At the r2SCAN+rVV10 level, ZnGaPO in No. 29 shows a unit cell volume of 270.6 Å³, a number of atoms in the cell of 16 and a volume per atom of 16.91 Å³.
According to PET-OMat-S (machine-learned potential), FeCo5 in No. 10 has a cell volume of 66.08 Å³ and a number of atoms in the cell of 6.
According to WC, Au4Ga7Al in Amm2 has a volume of the conventional unit cell of 457.0 Å³ and a number of atoms in the cell of 24.
At the vdW-DF3-opt2 level, Tl2Ge7S8 in No. 14 shows a unit cell volume of 1532 Å³ and a number of formula units Z of 4.
At the r2SCAN+D3(BJ) level, Ga2PAs in No. 156 shows a unit cell volume (4 atoms) of 84.69 Å³.
According to HSE, antifluorite potassium selenide in No. 225 has a volume of the conventional unit cell (12 atoms) of 456.0 Å³.
According to GGA-PBEsol, Ca2AlTaO6 in No. 148 has a unit cell volume (hexagonal axes) of 331.5 Å³, a number of atoms in the cell of 30 and a volume per atom of 11.05 Å³.
At the r²SCAN level, Cu2CdIn2Se3S2 in No. 8 shows a unit cell volume (20 atoms) of 478.8 Å³.
According to r²SCAN, ScHf2N3 in No. 12 has a unit cell volume (24 atoms) of 275.3 Å³.
At the MACE-MPA-0 (machine-learned potential) level, Ca2Mg2SiGe in Pmc21 shows a cell volume of 277.6 Å³ and a number of formula units Z of 2.
At the MACE-MPA-0 (machine-learned potential) level, FePt3 in No. 166 shows a volume of the conventional unit cell (hexagonal axes, 12 atoms) of 179.4 Å³.
At the GGA-PBEsol level, Nb3Mo3CuAl in No. 25 shows a unit-cell volume (Z = 1) of 124.6 Å³ and a volume per atom of 15.57 Å³.